First-principles data

Measurements on Cu3As (domeykite, I-43d) find a heat capacity of 102 J/(mol K). We ran r²SCAN, quasi-harmonic to first order, at constant pressure, with the electrons' part, if any on Cu3As (Pmmn) and found that its heat capacity at constant pressure at room temperature (r2SCAN) is 102.8 J/(mol K).
When NiCr2GeO6 (R3) is calculated with r²SCAN+U, the molar heat capacity at constant volume at 50 K is 10 J/(mol K), the molar heat capacity at constant volume at 100 K is 49 J/(mol K), the molar heat capacity at constant volume at 200 K is 129 J/(mol K), the molar heat capacity at constant volume at 298 K is 178 J/(mol K), the molar heat capacity at constant volume at 600 K is 227 J/(mol K) and the molar heat capacity at constant volume at 1000 K is 241 J/(mol K).
When the Ag-In compound AgIn5 (Cmmm) is calculated with DFT (r2SCAN), the cohesive energy (E_coh) is 2.45 eV per atom, the DOS(E_F) is 0.41 per eV per atom, the γ_bare is 5.82 mJ/(mol K²) and the crystal density is 7.79 g cm⁻³.
We ran DFT (r2SCAN) on calcium osmium boride (Ca2Os3B5) (C2) and found that its hull distance is 0.0 meV per atom, its cohesive energy (E_coh) is 6.39 eV per atom, its DOS(E_F) is 0.32 per eV per atom, its γ_bare is 7.7 mJ/(mol K²), its crystal density is 8.38 g cm⁻³ and its E_form (SOC) is -0.428 eV per atom.
When the Sr-Au-Sn compound SrAuSn3 (I4mm) is calculated with DFT (r2SCAN), the hull distance is 46 meV per atom, the cohesive energy (E_coh) is 3.44 eV per atom, the DOS(E_F) is 0.27 per eV per atom, the γ_bare is 3.15 mJ/(mol K²), the crystal density is 7.66 g cm⁻³ and the E_form (SOC) is -0.451 eV per atom.
We ran DFT (r2SCAN) on K4NaU3O12 (Im-3m) and found that its hull distance is 24 meV per atom, its cohesive energy (E_coh) is 5.56 eV per atom, its DOS(E_F) is 0.52 per eV per atom, its γ_bare is 24.4 mJ/(mol K²), its crystal density is 5.59 g cm⁻³ and its E_form (SOC) is -2.863 eV per atom.
We ran DFT (r2SCAN) on D03 FeCo3 and found that its hull distance is 29 meV per atom, its cohesive energy (E_coh) is 4.79 eV per atom, its DOS(E_F) is 0.89 per eV per atom, its γ_bare is 8.40 mJ/(mol K²) and its crystal density is 8.64 g cm⁻³.
We ran PBEsol+DMFT on CuAl2-type FeGe2 (under 9 GPa) and found that its electronic specific-heat coefficient γ is 26.238 mJ/(mol K²).
In experiments on NbC0.5 (alloy, orthorhombic), the Sommerfeld coefficient is 0.839 mJ/(mol K²). When niobium carbide (Nb2C) (P-3m1) is calculated with r²SCAN with the coupling to phonons, the electronic heat capacity coefficient calculated with r2SCAN, after any correction for spin-orbit interaction is 2.06 mJ/(mol K²).
We ran DFT (r2SCAN) on the Sr-Au-Sn compound Sr3Au4Sn2 (C2/m) and found that its hull distance is 46 meV per atom, its cohesive energy (E_coh) is 3.61 eV per atom, its DOS(E_F) is 0.47 per eV per atom, its γ_bare is 9.90 mJ/(mol K²), its crystal density is 9.00 g cm⁻³ and its E_form (SOC) is -0.767 eV per atom.
When ordered Ta0.875Nb0.125N (P-6m2) is calculated with PBEsol+DMFT, the electronic specific-heat coefficient γ is 0.922 mJ/(mol K²).
When the Ni-Pt compound Ni2Pt (C2/m) is calculated with DFT (r2SCAN), the hull distance is 38 meV per atom, the cohesive energy (E_coh) is 5.06 eV per atom, the DOS(E_F) is 1.15 per eV per atom, the γ_bare is 8.13 mJ/(mol K²), the crystal density is 13.98 g cm⁻³ and the E_form (SOC) is -0.061 eV per atom.
When CrCo2 (Cm) is calculated with PBEsol+DMFT, the electronic specific-heat coefficient γ is 15.006 mJ/(mol K²).
We ran PET-OMAD-S (machine-learned potential) on ordered Ga0.5Al0.5Sb (R3m) and found that its lowest Γ-point phonon frequency excluding acoustic modes (imaginary reported as negative) is 37.96 cm-1, its mean linear expansion coefficient α at room temperature is 3.736 ppm/K, its basal-plane linear expansion coefficient α_⊥ at room temperature is 9.672 ppm/K, its c-axis coefficient of thermal expansion (CTE) at room temperature is -8.135 ppm/K, its Grüneisen parameter at room temperature is 0.392 and its heat capacity at room temperature under constant pressure is 46.84 J/(mol K).
When a (10-11) surface slab of Fe-Sn compound FeSn (about 8 Å thick, with germanium in place of the outermost tin) is calculated with PBEsol+DMFT, the electronic specific-heat coefficient γ is 54.82 mJ/(mol K²).
When Hf2NiRhCu2Al2 (P-4m2) is calculated with DFT (r2SCAN), the hull distance is 45 meV per atom, the cohesive energy (E_coh) is 5.31 eV per atom, the DOS(E_F) is 0.54 per eV per atom, the γ_bare is 10.16 mJ/(mol K²), the crystal density is 9.90 g cm⁻³ and the E_form (SOC) is -0.588 eV per atom.
When Pd5SbSe (P4/mmm) is calculated with DFT (r2SCAN), the hull distance is 79 meV per atom, the cohesive energy (E_coh) is 3.94 eV per atom, the DOS(E_F) is 0.66 per eV per atom, the γ_bare is 10.92 mJ/(mol K²), the crystal density is 10.31 g cm⁻³ and the E_form (SOC) is -0.282 eV per atom.
When lead rhodium oxide (PbRhO3) (P63/mmc) is calculated with PBEsol+DMFT, the electronic specific-heat coefficient γ is 11.120 mJ/(mol K²).
We ran DFT (r2SCAN) on the Ba-La-Ag compound BaLa5Ag6 (Cmmm) and found that its hull distance is 30 meV per atom, its cohesive energy (E_coh) is 3.48 eV per atom, its DOS(E_F) is 0.78 per eV per atom, its γ_bare is 22.2 mJ/(mol K²) and its crystal density is 7.15 g cm⁻³.
When scandium tungsten boride (ScWB4) (Immm) is calculated with DFT (r2SCAN), the hull distance is 58 meV per atom, the cohesive energy (E_coh) is 6.80 eV per atom, the DOS(E_F) is 0.27 per eV per atom, the γ_bare is 3.90 mJ/(mol K²), the crystal density is 8.31 g cm⁻³ and the E_form (SOC) is -0.661 eV per atom.
We ran PBEsol+DMFT on lithium barium ruthenium oxide (LiBa2RuO6) (I4/mmm) (at the lattice parameters of LiSr2RuO6) and found that its electronic specific-heat coefficient γ is 16.37 mJ/(mol K²).
When SrCa4Se5 (C2/m) is calculated with r²SCAN+rVV10, the 50 K vibrational entropy is 33 J/(mol K), the 100 K vibrational entropy is 121 J/(mol K), the 200 K vibrational entropy is 262 J/(mol K), the 298 K vibrational entropy is 355 J/(mol K), the 600 K vibrational entropy is 525 J/(mol K) and the 1000 K vibrational entropy is 652 J/(mol K).
When Co2Ni3Pt3Al4 (Pm) (at 5 GPa) is calculated with PBEsol+DMFT, the electronic specific-heat coefficient γ is 38.60 mJ/(mol K²).
We ran r²SCAN, harmonic, at constant volume on Zr5N6 (C2/m) and found that its C_v (r2SCAN, harmonic, T = 298 K) is 214 J/(mol K).